First-principles data

With HSE06, we obtain for ordered CsMg0.5Cd0.5Sb0.25As0.75 (space group Fmm2, No. 42) a theoretical E_g of 1.14 eV.

With r2SCAN, we obtain for the (110) surface of La2Te3O12 (space group C2/c) a γ_surf of 0.61 J/m2.

Calculations on CaTaO2 (space group C2/m, No. 12) with LDA (remark: doubtful: it includes the strain energy of another functional's geometry) yield a formation energy of -2.44 eV/atom.

With r²SCAN with HSE06 band edges, we obtain for an Er3Si5 contact to InGaP2(001) (remark: this method failed a lab check: a barrier's change between two contacts on one III–V crystal; this method failed a lab check: a barrier's change between two nitrides or other such compounds on Si or Ge; 4f levels left out) an n-SBH of 0.43 eV and a p-SBH of 1.31 eV.

Calculations on CsSmSe4 (space group P4/nbm, No. 125) with r²SCAN+rVV10 shifted to the HSE06 gap (remark: 4f levels left out) yield a theoretical blueshift of the absorption onset from the bandgap of 1.05 eV, a threshold energy for direct absorption of 10 per micrometer of 2.73 eV, an absorption coefficient at 589 nm from direct transitions of 0.00 per μm and an ideal PCE at 0.5 μm absorber thickness (direct transitions only) of 7.3 %.

With r2SCAN, we obtain for ordered SrPt2Ga1.5Al0.5 (space group P-4m2, No. 115) an elastic constant C11 of 118 GPa, an elastic constant C12 of 66.9 GPa, an elastic constant C13 of 103 GPa, an elastic constant C33 of 139 GPa, an elastic constant C44 of 46.9 GPa and an elastic constant C66 of 1.0 GPa.

With r2SCAN, we obtain for LaRhGe3 (space group I4mm, No. 107) an intrinsic resistivity at 300 K of 25.0 micro-ohm cm.

Calculations on MgRh2Ga (space group P4/mmm, No. 123) with r2SCAN yield a Ga-site V_zz of -2.00 ×10²¹ V/m², a (V_xx − V_yy)/V_zz at the Ga site of 0.00, an unsigned quadrupole coupling constant (QCC) of Ga of 8.27 MHz and a highest-frequency Ga NQR line of 4.14 MHz.